Calculated properties

In4As3S (I-42m)
functional: r²SCAN+rVV10
shear modulus μ: 12.1 GPa
elastic modulus: 33.8 GPa
lateral contraction ratio ν: 0.39
density ρ: 5.19 g/cm3
B: 53.0 GPa
AU: 0.07

HgCd3Te4 (P-43m), mercury-site vacancy (V_Hg)
functional: r²SCAN+rVV10 with HSE06 band edges
remark: further charges may be stable
N_unpaired (q = +2): 0.00
N_unpaired (q = -1): 1
N_unpaired (q = -2): 0.00

Ag2CoI4 (I-42m)
functional: r²SCAN+U+rVV10
main component Vzz of the EFG tensor at Ag: -0.79 ×10²¹ V/m²
asymmetry parameter of the electric field gradient at Ag: 0.00
main component Vzz of the EFG tensor at Co: 2.00 ×10²¹ V/m²
asymmetry parameter of the electric field gradient at Co: 0.00
Co NQCC (absolute value): 20.3 MHz
highest nuclear quadrupole resonance frequency of cobalt: 4.35 MHz

Ba4Sb2Te (I-42d)
functional: r²SCAN+rVV10
density ρ: 5.37 g/cm3
energy relative to the most stable decomposition products: -50 meV atom⁻¹
E_coh: 4.01 eV/atom

MnPd6Pt5 (Cmmm)
functional: r²SCAN
remark: metallic, and in good metals electrons carry most of the heat
B/G: 3.23
longitudinal sound velocity vL: 4.40 km s⁻¹
transverse elastic wave velocity vt: 2.06 km s⁻¹
average acoustic velocity: 2.32 km s⁻¹
Debye temperature: 280 K
κph,min: 0.78 W m⁻¹ K⁻¹

Cs2Bi2PuS6 (C2/m)
functional: r²SCAN+rVV10
E_f: -1.18 eV/atom

LaTiO2N (I2_12_12_1)
functional: r²SCAN
E_f: -2.99 eV/atom

φ-AgIn2 (I4/mcm), Ir substituting for In, 1 in 16
functional: r²SCAN
substitutional energy: 0.58 eV

Mn2CoInN (P4/mmm)
functional: LDA+SOC
magnetic moment per atom: 0.52 μB/atom

Sr3LaMn4O12 (P-42m)
functional: HSE06
theoretical energy gap for one spin direction: 3.46 eV

Mn7As3 (P4/nmm)
functional: r²SCAN+rVV10
E_f: -0.34 eV/atom

Ag2In2SnS6 (C2/m)
functional: r²SCAN
minimum silver–sulfur bond distance d_min: 2.54 Å
minimum tin–sulfur bond distance d_min: 2.57 Å
minimum indium–sulfur bond distance d_min: 2.60 Å

CdScS2 (R-3m), on the lattice of MgScS2
functional: GGA-PBEsol
density of states within about 0.2 eV of the Fermi energy: 0.589 states/eV per atom
average Fermi velocity: 2.991 10⁵ m/s
Drude plasma energy ħω_p averaged over directions: 3.138 eV
ab-plane unscreened plasma frequency: 3.174 eV
Drude plasma energy ħω_p along the c axis: 3.066 eV
directionally averaged resistivity–mean free path product: 16.96 10⁻¹⁶ Ω m²

amorphous Nb0.5Si0.5O1.37N0.59/GaN interface
functional: r²SCAN with hybrid band edges
remark: a learned potential made the glass; this method failed a lab check: barrier for electrons
conduction band offset of Nb0.5Si0.5O1.37N0.59 with respect to GaN: 0.707 eV

MgTi3N (Cmcm)
functional: r²SCAN
minimum titanium–nitrogen bond distance d_min: 2.04 Å
minimum magnesium–titanium bond distance d_min: 2.80 Å

InP, thin film exposing the (100) face, about 14 Å thick
functional: vdW-DF3-opt2
theoretical smallest direct gap: 0.952 eV